DFT results

When alpha-SnSe in Pnma is calculated with DFT-LDA, the volume of the unit cell (8 atoms) is 205.2 Å³. We ran GGA-PBEsol on Cd3Zn3S2Te4 in Pm and found that its unit cell volume is 333.0 Å³, its number of atoms in the cell is 12 and its volume per atom is 27.75 Å³.